DFT results

r²SCAN run on TiW2Ni in Pmm2 (remark: the magnetic order is undecided) finished: magnetic moment = 0.00 μB/formula unit
GGA-PBEsol run on TaNb2N4 in I4/mmm finished: magnetic moment = 0.00 μB/formula unit
r²SCAN+rVV10 run on YAcCl6 in No. 174 finished: magnetic moment = 0.00 μB/formula unit
r²SCAN+rVV10 run on LaPt2Ge in No. 194 finished: magnetic moment = 0.00 μB/formula unit
HSEsol run on BaAg2Se2 in No. 139 finished: magnetic moment = 0.00 μB/formula unit
GGA-PBE run on NiMn2O5 in No. 2 finished: magnetic moment = 4.0 μB/formula unit
r²SCAN run on Sc2TaAgC2 in No. 194 (remark: the magnetic order is undecided) finished: magnetic moment = 0.42 μB/formula unit
HSE run on BiFeO3 in Pcca finished: magnetic moment = 0.00 μB/formula unit
GGA-PBE run on MgZnS2 in P41212 finished: magnetic moment = 0.00 μB/formula unit
GGA-PBE run on TiVO4 in No. 65 finished: magnetic moment = 1.00 μB/formula unit
r²SCAN+rVV10 run on BaIrGa in No. 129 finished: magnetic moment = 0.00 μB/formula unit
r²SCAN+rVV10 run on NaSiO(OH)3 in R3 finished: magnetic moment = 0.00 μB/formula unit
rVV10 run on TiVS3Se in No. 8 (remark: another spin order may be lower) finished: magnetic moment = 1.04 μB/formula unit
r²SCAN+D4 run on CdCl2-type CdBr2 in No. 166 finished: magnetic moment = 0.00 μB/formula unit
r²SCAN run on LiZn3 in Pm-3m finished: magnetic moment = 0.00 μB/formula unit
r²SCAN run on LiLaSb in No. 216 finished: magnetic moment = 0.00 μB/formula unit